Computed values

Al4Se3S [P3m1] was studied in r²SCAN+D4, where its unit cell volume (8 atoms) equals 194.4 Å³.

ZrNi2B2 [I4/mmm] was studied in DFT (r2SCAN), where its unit cell volume (10 atoms) equals 102.9 Å³.

LiTaCoAl [F-43m] was studied in DFT-PBEsol, where its unit cell volume equals 203.7 Å³, its number of atoms in the cell equals 16 and its volume per atom equals 12.73 Å³.

SnGe2SSe5 [Cm] was studied in rev-vdW-DF2, where its unit cell volume equals 425.8 Å³, its number of atoms in the cell equals 18 and its volume per atom equals 23.66 Å³.

Mg3ZnO4 [R-3m] was studied in DFT-PBEsol, where its unit cell volume (hexagonal axes) equals 226.5 Å³ and its number of atoms in the cell equals 24.

Within hybrid DFT (HSE06), TiS [Cmcm] is found to have a unit cell volume of 115.3 Å³, a number of formula units Z of 4 and a volume per atom of 14.41 Å³.

TaCoRuAl5 [Pmm2] was studied in DFT-PBEsol, where its unit cell volume equals 112.9 Å³, its number of formula units Z equals 1 and its volume per atom equals 14.12 Å³.

Be3CdS3Se [R3m] was studied in PET-OMat-S (machine-learned potential), where its unit cell volume (hexagonal axes) equals 421.9 Å³, its number of atoms in the cell equals 24 and its volume per atom equals 17.58 Å³.

LaCrFeC2 [I-4m2] was studied in DFT (r2SCAN), where its unit cell volume (10 atoms) equals 129.9 Å³.

Sc2ZrO5 [Pnma] was studied in DFT (r2SCAN), where its unit cell volume equals 428.2 Å³ and its number of formula units Z equals 4.

Pd3Cu7 [C2/m] was studied in hybrid DFT (HSE06), where its unit cell volume (20 atoms) equals 259.1 Å³.

LiFe2B2 [I4/mmm] was studied in SevenNet-l3i5 (machine-learned potential), where its unit cell volume equals 94.71 Å³ and its number of atoms in the cell equals 10.

Within PET-OMAD-S (machine-learned potential), Sc4Au3In [C2/m] is found to have a unit cell volume of 312.3 Å³ and a number of atoms in the cell of 16.

Within PET-OMAD-S (machine-learned potential), TaNb3Si2C6 [P3m1] is found to have a unit cell volume of 153.3 Å³ and a number of formula units Z of 1.

Within r²SCAN+rVV10, NiSnTe3 [Cm] is found to have a unit cell volume of 4035 Å³, a number of formula units Z of 30 and a volume per atom of 26.90 Å³.

YMo6Se8 [R-3] was studied in DFT (r2SCAN), where its unit cell volume (hexagonal axes, Z = 3) equals 927.0 Å³.

Hf4MoWSi4 [P4/m] was studied in PET-OMat-S (machine-learned potential), where its unit cell volume equals 167.2 Å³ and its number of formula units Z equals 1.

Within DFT (LDA), RuIrCu2Al2 [Fmm2] is found to have a unit cell volume (Z = 4) of 313.1 Å³.

Within DFT (r2SCAN), Ta2Nb3 [I4/mmm] is found to have a unit cell volume of 180.2 Å³ and a number of formula units Z of 2.

LuNiSi3 [Cmmm] was studied in OFR2, where its unit cell volume (Z = 4) equals 310.2 Å³.

SnSi3CGe3 [P3m1] was studied in rMS-RPBEl, where its unit cell volume equals 161.0 Å³ and its number of atoms in the cell equals 8.

Within PET-OMat-S (machine-learned potential), NpAsSe [P4/nmm] is found to have a unit cell volume (6 atoms) of 133.4 Å³.

LiPtCd2 [Fm-3m] was studied in PET-OMAD-S (machine-learned potential), where its unit cell volume equals 267.6 Å³, its number of atoms in the cell equals 16 and its volume per atom equals 16.73 Å³.

AlZrN2 [P-3m1] was studied in vdW-DF-C09, where its unit cell volume equals 42.02 Å³ and its number of atoms in the cell equals 4.

Within DFT (r2SCAN), TiNbPtAl3 [Amm2] is found to have a unit cell volume (Z = 2) of 187.2 Å³.

HfS2Br2 [C2/m] was studied in r²SCAN+D3(BJ), where its unit cell volume (Z = 4) equals 515.8 Å³.

Within DFT (r2SCAN), Na2Ca(PO4)F [P21/c] is found to have a unit cell volume of 912.2 Å³ and a number of formula units Z of 8.

Within optB88-vdW, rock salt BaO is found to have a unit cell volume (Z = 4) of 173.4 Å³.

Within PET-OMAD-S (machine-learned potential), TiAu2Zn [Fm-3m] is found to have a unit cell volume of 253.2 Å³ and a number of atoms in the cell of 16.

KBiSTe [R3m] was studied in DFT-PBEsol, where its unit cell volume (hexagonal axes) equals 372.0 Å³, its number of formula units Z equals 3 and its volume per atom equals 31.00 Å³.

Within DFT-PBEsol, La2Sc2BiSb [I4mm] is found to have a unit cell volume (Z = 2) of 339.5 Å³.

TaW [P4/nmm] was studied in PET-OMAD-S (machine-learned potential), where its unit cell volume equals 66.47 Å³, its number of atoms in the cell equals 4 and its volume per atom equals 16.62 Å³.